Simulation summary

| Compound | Space group | Case | Theory | Result |
|---|---|---|---|---|
| bilayer with PtS₂ on top of ZrS₃ | - | - | HSE06 with r2SCAN's spin-orbit shift | theoretical energy gap of ZrS₃ 2.01 eV; theoretical energy gap of PtS₂ 2.62 eV |
| Zn₉AuRu₂ | P4/mmm, #123 | Ru-99 Mossbauer data | DFT-r2SCAN | ruthenium isomer shift referenced to metallic ruthenium -0.69 mm/s; Mössbauer quadrupole coupling of ruthenium -0.08 mm/s; main component V_zz of the EFG tensor at Ru -0.98 ×10²¹ V/m²; asymmetry parameter of the electric field gradient at Ru 0.00 |